[PBEsol] rhombohedral ordered InAs0.25Sb0.75 in R3m: frequency of the lowest Γ-point optical mode (negative values denote imaginary frequencies) = 27.72 cm-1
[PBEsol] orthorhombic SnHfSi2O8 in Cmmm: frequency of the lowest Γ-point optical mode (negative values denote imaginary frequencies) = 84.11 cm-1, average electronic part of the relative permittivity = 4.259, Tr(κL)/3 at room temperature = 14.66 W/m-K, average κL at room temperature (isotopically pure) = 14.87 W/m-K, directionally averaged long-wavelength refractive index = 2.064
[PET-OMAD-S (machine-learned potential)] trigonal Sn3Ge4C in P3m1, uniaxial strain ε = -1% along [0001]: frequency of the lowest Γ-point optical mode (negative values denote imaginary frequencies) = 26.66 cm-1
[r²SCAN] rhombohedral Mg3Ga2O6 in R3m, -1.6% (0001) biaxial strain: frequency of the lowest Γ-point optical mode (negative values denote imaginary frequencies) = 63.62 cm-1, average electronic part of the relative permittivity = 3.287, directionally averaged long-wavelength refractive index = 1.813, extraordinary minus ordinary refractive index = -0.044
[PBEsol] orthorhombic VRh in Cmmm, uniaxial strain ε = -0.8% along [001]: frequency of the lowest Γ-point optical mode (negative values denote imaginary frequencies) = 140.5 cm-1
[PET-OMat-S (machine-learned potential)] tetragonal RuSn2 in I4/mcm, +1.6% (100) biaxial strain: frequency of the lowest Γ-point optical mode (negative values denote imaginary frequencies) = 81.01 cm-1
[r²SCAN] tetragonal BeCu2SnTe4 in I-4, uniaxial strain ε = -0.8% along [100]: frequency of the lowest Γ-point optical mode (negative values denote imaginary frequencies) = 59.50 cm-1
[PBEsol] tetragonal VRh2Ir in P4/mmm: frequency of the lowest Γ-point optical mode (negative values denote imaginary frequencies) = 124.4 cm-1, phonon-limited in-plane resistivity ρab at room temperature = 10.66 micro-ohm cm, ρph(300 K) along c = 9.944 micro-ohm cm, λe-ph = 0.272, mean free path of electrons at room temperature = 10.53 nm
[PBEsol] tetragonal Cd2GeSe4 in I-4: frequency of the lowest Γ-point optical mode (negative values denote imaginary frequencies) = 53.17 cm-1
[r²SCAN] monoclinic Nb6C2ON3 in Cm: frequency of the lowest Γ-point optical mode (negative values denote imaginary frequencies) = 183.9 cm-1
[r²SCAN] PdTeO4 in C2/c: frequency of the lowest Γ-point optical mode (negative values denote imaginary frequencies) = 105.6 cm-1
[PET-OMAD-S (machine-learned potential)] Hg3PI3 in Pm: frequency of the lowest Γ-point optical mode (negative values denote imaginary frequencies) = 17.63 cm-1